Calculated properties

r2SCAN meta-GGA predicts that P substituting for S (site 3 of 3) in CdS in R3m (1 in 12) has a substitution energy E_sub of 2.59 eV.

DFT (PBEsol) gives a Ti-for-Hf substitution in HfZr2MoN4 in P3m1, No. 156 (1 in 4) a substitution energy E_sub of -0.04 eV.